First-principles data

Bi3In5S12 (space group C2/m), Sn dopant on an In site, site multiplicity 4, Wyckoff letter i, coordinates 0.4, 0, 0.01 by DD-RSH-CAM => transition level above valence band (+1/-1) 1.71 eV, transition level below conduction band (+1/-1) 0.53 eV
α-quartz-type boron arsenate, Be dopant on a B site by r2SCAN with HSE06 band edges (remark: further charges may be stable) => transition level above valence band (0/-1) 1.99 eV, transition level below conduction band (0/-1) 4.58 eV